DFT results

At the HSE06 level, interstitial O in amorphous In2O3 (mean over sites, Fermi level at the valence band's top, against O2 molecules) (remark: this method failed its lab check; a learned potential made the glass) shows a ΔHf of the defect, charge state +1 of -0.17 eV, a ΔHf of the defect, charge state 0 of 0.63 eV, a ΔHf of the defect, charge state -1 of 3.23 eV and a ΔHf of the defect, charge state -2 of 4.73 eV.
At the r2SCAN level, a Zr monovacancy in a-Zr–O (33.3 at.% Zr and 66.7 at.% O) (site-averaged, EF at the VBM, referenced to ω-Zr) (remark: the same calculation in HSE06 failed its lab check; a learned potential made the glass) shows a ΔHf of the defect, charge state -2 of 15.37 eV, a ΔHf of the defect, charge state -3 of 16.83 eV and a ΔHf of the defect, charge state -4 of 17.95 eV.
According to r2SCAN, a Na atom occupying a Ta site in a-Ta–O (28.6 at.% Ta and 71.4 at.% O) (average over sites, Fermi level at the valence band maximum, μ_Na and μ_Ta both from the bcc metals) (remark: the same calculation in HSE06 failed its lab check; a learned potential made the glass) has a ΔHf of the defect, charge state -2 of 11.50 eV, a ΔHf of the defect, charge state -3 of 13.05 eV and a ΔHf of the defect, charge state -4 of 14.03 eV.